DFT results

1. calcium manganese oxide (R3̄): r²SCAN conventional cell volume (hexagonal axes) 343.8 Å³, number of atoms in the cell 30
2. MgHgSi₂As₄ (Fmm2): GGA-PBEsol cell volume V 755.5 Å³, number of formula units Z 4, volume per atom 23.61 Å³
3. HgIn2Se4 (I-4): GGA-PBEsol conventional cell volume 394.2 Å³, number of atoms in the cell 14
4. In₂GaAlO₆ (Cm): SevenNet-0 (machine-learned potential) conventional cell volume 246.6 Å³, number of atoms in the cell 20, volume per atom 12.33 Å³
5. Ba2PdTe (Imma): HSE volume of the conventional unit cell (32 atoms) 1278 Å³
6. CsYCdSe₃ (Cmcm): r2SCANh conventional cell volume 769.2 Å³, number of atoms in the cell 24
7. Nb₄SiTe₄ (Pbam): GGA-PBEsol volume of the conventional unit cell (Z = 4) 931.0 Å³
8. Mo₃S₂Te₄ (P3m1): rev-vdW-DF2 unit cell volume (Z = 1) 203.1 Å³
9. La₂SnO₅ (P2₁/c): r2SCAN+rVV10 conventional cell volume 883.2 Å³, number of atoms in the cell 64
10. BaCu₂Se₂ (I4₁/amd): r²SCAN conventional cell volume (Z = 4) 559.9 Å³
11. GeSnSTe (R3m): GGA-PBE unit-cell volume (hexagonal axes) 324.4 Å³, number of formula units Z 3
12. Ba2IrZnN (P4/mmm): MACE-MPA-0 (machine-learned potential) volume of the conventional unit cell (5 atoms) 134.0 Å³